Computed values

Compound & Space group & Method & Resistivity times mean free path, ρλ (mean over directions) [10⁻¹⁶ Ω m²] & Resistivity times mean free path, ρλ (in the basal plane) [10⁻¹⁶ Ω m²] & Resistivity times mean free path, ρλ (along c) [10⁻¹⁶ Ω m²] & Poisson's ratio (Hill average) & Longitudinal speed of sound in a polycrystal [km/s] & Transverse speed of sound in a polycrystal [km/s] \\
\hline
Zr2NbPd & P4/mmm & GGA-PBEsol & 10.79 & 9.583 & 14.40 & 0.358 & 4.858 & 2.282 \\